[r2SCAN] hexagonal LuAgSn in #189: states at the Fermi level per eV per atom of its element (Lu 5d) = 0.26, states at the Fermi level per eV per atom of its element (Lu 4f) = 0.00, states at the Fermi level per eV per atom of its element (Ag 4d) = 0.017, states at the Fermi level per eV per atom of its element (Sn 5s) = 0.003, states at the Fermi level per eV per atom of its element (Sn 5p) = 0.085
[r2SCAN] Ca4Rh7Bi6 in Im-3m: bulk modulus = 97 GPa
[r2SCAN] tetragonal Zn5Se2Te3 in #119: lowest optical phonon at the zone centre (negative if imaginary) = 45.38 cm⁻¹, mean lattice thermal conductivity at 300 K = 10.54 W/(m K), lattice thermal conductivity across the c axis at 300 K = 11.66 W/(m K), mean lattice thermal conductivity at 300 K with a single isotope of each element = 10.93 W/(m K)
[r2SCAN+rVV10] triclinic KYGe2Cl8 in #2: mean Bader basin volume (K) = 21.3 Å³, mean Bader basin volume (Y) = 14.1 Å³, mean Bader basin volume (Ge) = 20.0 Å³, mean Bader basin volume (Cl) = 32.6 Å³
[PET-OMat-S (machine-learned potential)] VWB4 in Immm: lowest optical phonon at the zone centre (negative if imaginary) = 158.2 cm⁻¹
[r2SCAN] tetragonal iron disilicide in #123, Si-site vanadium, 1-in-16 replacement: substitution energy = 0.96 eV
[r2SCAN+U] monoclinic LaMnF6 in #14: largest atomic moment = 3.25 μB, magnetisation = 0.00 T, lead of parallel spins over the best other order = -17 meV per magnetic atom
[r2SCAN] hexagonal Ru7B3 in #186: superconducting gap = 1.9 meV, gap spread = 13 %, London penetration depth = 100 nm, coherence length = 10 nm, Sommerfeld coefficient with phonon enhancement = 44 mJ/(K² mol of formula units), states of both spins at Fermi level = 0.95 per eV per atom
[r2SCAN] tetragonal Ca2Rh5AlP2 in #127: plasma frequency = 3.33 eV, rms Fermi velocity = 5.08 ×10⁵ m/s, resistivity times mean free path = 23.4 ×10⁻¹⁶ Ω m², lowest plasma frequency = 1.87 eV, highest plasma frequency = 5.12 eV, resistivity times mean free path along best axis = 10.4 ×10⁻¹⁶ Ω m²
[r2SCAN] hexagonal UPd2Al3 in #191 (remark: not the ground state): net magnetic moment = 0.39 μB/atom
[r2SCAN] tetragonal V2CuSn in #123: resistivity times mean free path along worst axis = 19.9 ×10⁻¹⁶ Ω m²
[r2SCAN with HSE06's shift] a-Si0.324C0.676:H (32 at.% H, density 2.333 g/cm³) (remark: a learned potential made the glass; this method failed a lab check: refractive index): refractive index at 633 nm = 2.357
[r2SCAN+rVV10] monoclinic Li3CeY2Te6 in #12: sizes of spin moments (with spin-orbit coupling, Ce) = 1.03 μB, net spin moment (with spin-orbit coupling) = 0.99 μB per formula unit
[r2SCAN+U] tetragonal MgNi2O4 in #141, 300 K: lattice thermal conductivity = 22 W/(m K), isotopically pure lattice thermal conductivity = 23 W/(m K), lattice thermal conductivity in 100 nm grains = 12 W/(m K), lattice thermal diffusivity = 7.3 mm²/s, isochoric heat capacity = 3.04 MJ/(m³ K), heat capacity weighted anharmonic linewidth percent of frequency = 0.89
[r2SCAN+U+rVV10] monoclinic Ag3Mn2Cl8 in #12: states at the Fermi level per eV per atom of its element (Ag 4d) = 0.60, states at the Fermi level per eV per atom of its element (Mn 3d) = 0.15, states at the Fermi level per eV per atom of its element (Cl 3p) = 0.35
[r2SCAN] tetragonal La2ZnAs4 in #119: quadrupole coupling size (Zn) = 0.312 MHz, highest NQR line (Zn) = 0.094 MHz